Calculated properties

Q: What does mBEEF give for ZnZrF6 (R-3)?
A: The conventional cell volume (hexagonal axes) is 391.0 Å³ and the number of formula units Z is 3.

Task: estimate the SCAN+rVV10 result for Fr2KLaI6 (Fm-3m).
Answer: conventional cell volume 2101 Å³, number of formula units Z 4 and volume per atom 52.53 Å³

Task: estimate the DFT-PBEsol result for Hf2O7Sc2 (C2/m, No. 12).
Answer: conventional cell volume (22 atoms) 314.9 Å³

Task: estimate the DFT-r2SCAN result for ordered Ga0.75Al1.25O3 (R3c, No. 161).
Answer: conventional cell volume (hexagonal axes, 120 atoms) 1069 Å³ and volume per atom 8.910 Å³

Task: estimate the DFT-r2SCAN result for G-phase Al16Co7Zr6.
Answer: conventional cell volume 1730 Å³ and number of atoms in the cell 116

Q: What does DFT-PBEsol give for AgBaMg (P-6m2, No. 187)?
A: The conventional cell volume is 94.04 Å³ and the number of formula units Z is 1.

Q: What does PBE+U give for BiCrMoO6 (P42nm, No. 102)?
A: The conventional cell volume is 229.3 Å³, the number of atoms in the cell is 18 and the volume per atom is 12.74 Å³.

Q: What does DFT-PBE give for PtZr4GeTe4 (P2/m)?
A: The conventional cell volume is 272.6 Å³, the number of formula units Z is 1 and the volume per atom is 27.26 Å³.

Q: What does MACE-MPA-0 (machine-learned potential) give for N2Rb2TeZn3 (P6/mmm, No. 191)?
A: The conventional cell volume is 220.2 Å³, the number of atoms in the cell is 8 and the volume per atom is 27.52 Å³.

Task: estimate the DFT-PBEsol result for LaMg4NaP4 (P2/m, No. 10).
Answer: conventional cell volume (Z = 1) 218.7 Å³ and volume per atom 21.87 Å³

Task: estimate the DFT-r2SCAN result for NaHf2(AsO4)3 (R-3c).
Answer: conventional cell volume (hexagonal axes) 1669 Å³ and number of formula units Z 6

Task: estimate the DFT (LDA) result for Na2SSnTe2 (P3m1, No. 156).
Answer: conventional cell volume 155.3 Å³, number of formula units Z 1 and volume per atom 25.88 Å³

Q: What does PET-OMat-S (machine-learned potential) give for FeRu (Pm-3m, No. 221)?
A: The conventional cell volume is 25.92 Å³ and the number of atoms in the cell is 2.

Task: estimate the r2SCAN+rVV10 result for zuktamrurite (FeP2).
Answer: conventional cell volume (Z = 2) 75.00 Å³

Task: estimate the DFT-PBE result for HgO (F-43m, No. 216).
Answer: conventional cell volume (8 atoms) 149.6 Å³

Q: What does DFT-r2SCAN give for LiMoNaO4 (P31c, No. 159)?
A: The conventional cell volume (42 atoms) is 576.2 Å³.

Q: What does r2SCAN+SOC give for AsGa4P2Sb (R3m, No. 160)?
A: The conventional cell volume (hexagonal axes) is 549.8 Å³ and the number of formula units Z is 3.

Q: What does DFT-r2SCAN give for Li3Mg4NaO16Sb4 (I-42d, No. 122)?
A: The conventional cell volume is 1292 Å³ and the number of formula units Z is 4.

Q: What does DFT (LDA) give for ordered Mg0.75Cd0.25Se (P-43m, No. 215)?
A: The conventional cell volume is 206.1 Å³ and the number of atoms in the cell is 8.

Task: estimate the DFT-PBEsol result for CoH6LaSr (F-43m, No. 216).
Answer: conventional cell volume (36 atoms) 384.3 Å³

Q: What does BEEF-vdW give for MgNi4Zr (F-43m, No. 216)?
A: The conventional cell volume is 328.2 Å³, the number of atoms in the cell is 24 and the volume per atom is 13.67 Å³.

Q: What does AM05 give for ordered ZnSe0.5Te0.5 (P3m1, No. 156)?
A: The conventional cell volume (4 atoms) is 101.4 Å³ and the volume per atom is 25.34 Å³.

Task: estimate the r2SCAN+rVV10 result for Ba2BiEuNa3Sb2 (Amm2, No. 38).
Answer: conventional cell volume 606.6 Å³, number of atoms in the cell 18 and volume per atom 33.70 Å³

Q: What does DFT-r2SCAN give for Cd5Zn2S6Se (R3m)?
A: The conventional cell volume (hexagonal axes, 42 atoms) is 1016 Å³.